Computed values

AcO (P-3m1, no. 164) | r2SCAN+rVV10 | density: 8.46 g/cm³ | energy above competing phases: 28 meV/atom | cohesive energy: 6.37 eV/atom | states at Fermi level: 0.13 per eV per atom
YBiCoO6 (P2_1/c, no. 14) | r2SCAN+U+rVV10 | density: 6.83 g/cm³ | energy above competing phases: 154 meV/atom